[HSE06] Ac3Tc2O10 (space group C2/m): maximum absolute site-projected moment within Tc spheres = 0.23 Bohr magnetons
[HSE06] BaMoRuP2 (space group I-4m2): maximum absolute site-projected moment within Mo spheres = 0.93 Bohr magnetons, maximum absolute site-projected moment within Ru spheres = 0.39 Bohr magnetons